Calculated properties

Compound, Space group, System, Theory, Result
rhombohedral RbAlIn2I6, R3, -, r2SCAN, wavenumber of the lowest-lying optical phonon at the Brillouin zone centre (negative if imaginary) 24.93 cm-1
rhombohedral LuInSe2, R-3m, -, PET-OMat-S (machine-learned potential), wavenumber of the lowest-lying optical phonon at the Brillouin zone centre (negative if imaginary) 41.04 cm-1
CaF2-type NiSi2, -, "(110) biaxial strain, ε = +1.5%", LDA, wavenumber of the lowest-lying optical phonon at the Brillouin zone centre (negative if imaginary) 296.0 cm-1
orthorhombic BaCaIr2Ge6, Amm2, -, MACE-MPA-0 (machine-learned potential), wavenumber of the lowest-lying optical phonon at the Brillouin zone centre (negative if imaginary) 74.23 cm-1
HgZnSeS, Cc, +1.2% uniaxial strain along [010], HSE06, wavenumber of the lowest-lying optical phonon at the Brillouin zone centre (negative if imaginary) 37.13 cm-1
monoclinic Zn3Al, C2/m, "(010) biaxial strain, ε = +2%", HISS, wavenumber of the lowest-lying optical phonon at the Brillouin zone centre (negative if imaginary) 80.47 cm-1
hexagonal HfZrCS, P63mc, -, PBEsol, wavenumber of the lowest-lying optical phonon at the Brillouin zone centre (negative if imaginary) 87.25 cm-1; phonon-limited in-plane resistivity ρab at room temperature 10.71 μΩ-cm; e-ph resistivity at room temperature (I ∥ c) 18.89 μΩ-cm; electron-phonon coupling constant λ 0.138; electron mean free path λ (300 K) 24.00 nm
orthorhombic AuP, Imma, -, PBEsol, wavenumber of the lowest-lying optical phonon at the Brillouin zone centre (negative if imaginary) 48.48 cm-1